First-principles data

* Ba3SnO (barium tin oxide) (Imma, #74), (101) surface, top layer Ba2Sn2, then Ba: r2SCAN+rVV10 electron work function 2.99 eV
* Sm-Co-Ga compound Sm2CoGa8 (P4/mmm, #123), (112) surface, non-spin-polarized: r2SCAN electron work function 3.93 eV
* L12 HfAl3(110) surface, top layer half a layer of HfAl, then 2 Al: r2SCAN electron work function 4.08 eV
* Ir-Sn compound Ir2Sn3 (C2/c, #15), (010) surface, film 9.0 angstroms in thickness: LDA electron work function 4.33 eV
* TbAl2Si2 (terbium aluminum silicide) (P-3m1, #164), (10-12) surface: r2SCAN electron work function 4.28 eV
* Ti2Ni3Cu3 (R32), (10-10) surface, 7.8 Å film: SOGGA electron work function 4.37 eV
* La-Pd-Ga compound LaPd2Ga (Pnma, #62), (101) surface: PBEsol electron work function 2.84 eV
* Zr-Rh-Zn compound ZrRh3Zn2 (P-3m1, #164), (10-10) surface, film 11.3 angstroms in thickness: r2SCAN electron work function 3.95 eV